Mg3Ta6O11 (space group P-3m1, trigonal) by r2SCAN meta-GGA -> total spin moment per formula unit 0.00 μB
CoRu2Cu (space group P4/mmm, tetragonal) by r²SCAN+rVV10 (remark: another spin order may be lower) -> total spin moment per formula unit 2.38 μB
FeZr3Ru2Te3 (space group Imm2, orthorhombic) by r²SCAN+rVV10 -> total spin moment per formula unit 0.00 μB
GdScCu4 (space group Pmma, orthorhombic) by HSE12s (remark: other calculations of this phase find no net moment) -> total spin moment per formula unit 7.48 μB
RbIn2AsF6 (space group F-43m, cubic) by r²SCAN+rVV10 -> total spin moment per formula unit 0.00 μB
VHf2Se6 (space group P-3m1, trigonal) by DFT (PBEsol) (remark: another spin order may be lower) -> total spin moment per formula unit 1.10 μB
KNaMnH6 (space group F-43m, cubic) by DFT-LDA (remark: another spin order may be lower) -> total spin moment per formula unit 3.00 μB
technetium trichloride (TcCl3) (space group R-3m, rhombohedral) by r²SCAN+rVV10 -> total spin moment per formula unit 0.00 μB
La2NdCuAl2O9 (space group P-3c1, trigonal) by r2SCAN meta-GGA (remark: 4f moments left out) -> total spin moment per formula unit 0.00 μB
RuSb7Te16F48 (space group P1, triclinic) by r²SCAN+rVV10 (remark: the magnetic order is undecided) -> total spin moment per formula unit 3.00 μB
Li2Pt(OH)6 (space group R3) by r²SCAN+rVV10 -> total spin moment per formula unit 0.00 μB
GeSiSe3 (space group P21/c, monoclinic) by r²SCAN+D4 -> total spin moment per formula unit 0.00 μB
Ba3Pd2PtMn3Ga3 (space group Cm) by DFT (PBEsol) (remark: another spin order may be lower) -> total spin moment per formula unit 9.57 μB
CrCoIrPdPtZn3 (space group P4mm, tetragonal) by r2SCAN meta-GGA -> total spin moment per formula unit 0.00 μB
Sc6TcBi2 (space group P-62m) by r2SCAN meta-GGA -> total spin moment per formula unit 0.00 μB
RbAgCoBr5 (space group C2/c, monoclinic) by r²SCAN+U+rVV10 -> total spin moment per formula unit 0.00 μB